Computed values

formula; symmetry; system; method; remark; result
Br6 Na3 Sm1; #148; Na_{i} center; r2SCAN+rVV10 with HSE06 band edges; further charges may be stable; PL FWHM (300 K, hole capture, initial charge 0) 0.45 eV
ordered Sr2.5Ca0.5AlO4F; #42; Va_{O} center, Wyck. 8c, x/a = 0, y/b = 0.15, z/c = 0.48; r2SCAN with HSE06 band edges; further charges may be stable; PL FWHM (300 K, hole capture, initial charge +1) 0.86 eV
Ca4 F2 O7 Si2; #14; N_{O} center, 4e site (0.44, 0.23, 0.62); r2SCAN with HSE06 band edges; further charges may be stable; full width at half maximum of the emission band at 300 K for electron capture at charge 0 0.82 eV
wurtzite gallium nitride; -; Ti_{i} center; r2SCAN with HSE06 band edges; further charges may be stable; PL FWHM (300 K, hole capture, initial charge +2) 0.54 eV
rhombohedral barium titanate; -; Ba_{i} center; HSE; -; PL FWHM (300 K, hole capture, initial charge +1) 0.67 eV
barium hexafluorohafnate; #67; S_{F} center, Wyckoff position 8m (0, 0.07, 0.16); r2SCAN with HSE06 band edges; further charges may be stable; full width at half maximum of the emission band at 300 K for electron capture at charge 0 0.75 eV
ordered ZnSn0.5Si0.5N2; #31; Va_{Sn} center; r2SCAN with HSE06 band edges; -; PL FWHM (300 K, hole capture, initial charge +1) 0.52 eV
KNaLaNbO5; P4/nmm; Na vacancy; r2SCAN with HSE06 band edges; -; full width at half maximum of the emission band at 300 K for electron capture at charge 0 0.79 eV
Sr(NO3)2; Pa-3; Cl on O's site; r2SCAN with HSE06 band edges; -; PL FWHM (300 K, hole capture, initial charge -1) 0.75 eV
β-gallium oxide; -; Mo_{Ga} center, 4i Wyckoff site with reduced coordinates (0.09, 0, 0.29); DD-RSH-CAM; -; full width at half maximum of the emission band at 300 K for electron capture at charge +3 0.82 eV
Al1 Ga1 S4 Sr1; #125; H_{i} center; r2SCAN with HSE06 band edges; -; PL FWHM (300 K, hole capture, initial charge -1) 0.58 eV
As4 Ca3 Ge2; #14; Si_{As} center, 4e site (0.49, 0.2, 0.77); r2SCAN with HSE06 band edges; -; full width at half maximum of the emission band at 300 K for electron capture at charge 0 0.27 eV